{"compound": "ordered Sr0.2Ca0.8", "space_group": "P6_3/mmc", "method": "r2SCAN+rVV10", "unit cell volume [Å³]": 452.4, "number of atoms in the cell": 10}
{"compound": "Ag2 Ba1 Sn2", "space_group": "Fmmm", "method": "DFT (r2SCAN)", "unit cell volume (Z = 4) [Å³]": 540.9}
{"compound": "Mo3 S3 Se7 Sn2", "space_group": "P3m1", "method": "rev-vdW-DF2", "unit cell volume [Å³]": 325.6, "number of atoms in the cell": 15}
{"compound": "α-Sn", "space_group": "Fd-3m", "method": "MACE-MPA-0 (machine-learned potential)", "cell volume V (8 atoms) [Å³]": 286.4}
{"compound": "Al4 Fe1 Rh3", "space_group": "P4/mmm", "method": "DFT (r2SCAN)", "unit cell volume [Å³]": 103.5, "number of formula units Z": 1}
{"compound": "Cl6 K1 Sc1 Zn1", "space_group": "C2", "method": "DFT (PBEsol)", "unit-cell volume [Å³]": 487.4, "number of atoms in the cell": 18}
{"compound": "fcc Ir", "space_group": "Fm-3m", "method": "DFT (PBEsol)", "unit-cell volume [Å³]": 56.32, "number of atoms in the cell": 4, "volume per atom [Å³]": 14.08}
{"compound": "Cs2GeTe3", "space_group": "Cmc21", "method": "r2SCAN+rVV10", "conventional cell volume [Å³]": 1228, "number of formula units Z": 4}
{"compound": "Co3 Ga1", "space_group": "I4/mmm", "method": "DFT (PBEsol)", "cell volume V [Å³]": 88.99, "number of atoms in the cell": 8}
{"compound": "Cr2 N3 Ti2", "space_group": "I4/mmm", "method": "PET-OMat-S (machine-learned potential)", "conventional cell volume [Å³]": 140.2, "number of atoms in the cell": 14, "volume per atom [Å³]": 10.01}
{"compound": "B1 Bi1 Sc3", "space_group": "Pm-3m", "method": "r2SCAN+rVV10", "unit cell volume [Å³]": 101.9, "number of formula units Z": 1}
{"compound": "B2 CoFe", "method": "DFT (LDA)", "unit cell volume [Å³]": 21.25, "number of formula units Z": 1, "volume per atom [Å³]": 10.63}
{"compound": "B2 C1 Rh2 Y1", "space_group": "I4/mmm", "method": "PET-OMAD-S (machine-learned potential)", "unit cell volume (12 atoms) [Å³]": 143.7}
{"compound": "Ba1 Ge1 H1", "space_group": "Cmcm", "method": "DFT (r2SCAN)", "conventional cell volume [Å³]": 292.6, "number of formula units Z": 4}
{"compound": "HfZrW2Si2", "space_group": "Fmm2", "method": "PET-OMat-S (machine-learned potential)", "unit cell volume [Å³]": 392.1, "number of formula units Z": 4}
{"compound": "Ga2 Hf1 Zr2", "space_group": "P4/mbm", "method": "SevenNet-l3i5 (machine-learned potential)", "volume of the unit cell [Å³]": 199.3, "number of atoms in the cell": 10}
{"compound": "ordered Mo0.5W0.5V2", "space_group": "F-43m", "method": "DFT (PBEsol)", "volume of the conventional unit cell (24 atoms) [Å³]": 332.2}
{"compound": "MnFe7", "space_group": "Fm-3m", "method": "r2SCAN+rVV10", "unit cell volume (Z = 4) [Å³]": 394.6}
{"compound": "Ac1 La3 Ru1", "space_group": "C2/m", "method": "DFT (r2SCAN)", "cell volume [Å³]": 718.8, "number of atoms in the cell": 20}
{"compound": "S1 Zr1", "space_group": "P6_3/mmc", "method": "DFT (PBEsol)", "volume of the conventional unit cell [Å³]": 68.49, "number of formula units Z": 2}
{"compound": "N7 Sb2 Sc5", "space_group": "I-4m2", "method": "DFT (PBEsol)", "volume of the unit cell (28 atoms) [Å³]": 427.6}
{"compound": "Pb1 S1 Se1 Zn1", "space_group": "R3m", "method": "PET-OMAD-S (machine-learned potential)", "unit cell volume (hexagonal axes) [Å³]": 258.7, "number of formula units Z": 3}
{"compound": "C3 Hf2 Nb1", "space_group": "P-3m1", "method": "DFT (r2SCAN)", "volume of the unit cell (6 atoms) [Å³]": 72.21}
{"compound": "coesite (SiO2)", "method": "DFT (PBEsol)", "cell volume [Å³]": 557.4, "number of formula units Z": 16, "volume per atom [Å³]": 11.61}
{"compound": "Se2 Si1", "space_group": "I-42d", "method": "DFT (LDA)", "volume of the unit cell [Å³]": 291.7, "number of formula units Z": 4}
{"compound": "Ni2AgSn", "space_group": "Fm-3m", "method": "optB88-vdW", "conventional cell volume (16 atoms) [Å³]": 239.7}
{"compound": "Rb", "space_group": "Im-3m", "method": "PET-OMAD-S (machine-learned potential)", "unit-cell volume (2 atoms) [Å³]": 169.0}
{"compound": "La2Rh4FeBi3", "space_group": "P-4m2", "method": "hybrid DFT (HSE06)", "remark": "not the ground state", "cell volume [Å³]": 219.7, "number of atoms in the cell": 10}
{"compound": "MnP-type PtGe", "space_group": "Pnma", "method": "DFT (PBEsol)", "unit cell volume (Z = 4) [Å³]": 129.4}
{"compound": "Li1 Pt7", "space_group": "Fm-3m", "method": "GFN1-xTB (tight binding)", "cell volume [Å³]": 500.7, "number of formula units Z": 4}
{"compound": "Ba3 Mo1 S6", "space_group": "Cm", "method": "DFT (r2SCAN)", "conventional cell volume (Z = 16) [Å³]": 4483}
{"compound": "Al1 Cs2 F1 H4", "space_group": "P4/mmm", "method": "DFT (PBEsol)", "cell volume [Å³]": 154.8, "number of atoms in the cell": 8}